Simulation summary

crystal & theory & remark & calculated forbidden gap width of the dielectric [eV] \\
\hline
Ti$_{0.3}$Si$_{0.7}$O$_2$ on GaN & dielectric-dependent PBE0 & a learned potential made the glass & 7.212 \\
amorphous Mg0.9Hf0.1O1.1 on GaN & dielectric-dependent PBE0 & a learned potential made the glass & 5.853 \\
Sm$_{0.9}$Zr$_{0.1}$O$_{1.55}$ on 4H-SiC & dielectric-dependent PBE0 & a learned potential made the glass; 4f levels left out & 5.273 \\
Al$_2$Si$_2$O$_7$ on 1L WS$_2$ & dielectric-dependent PBE0 & a learned potential made the glass; this method failed its lab check & 8.554 \\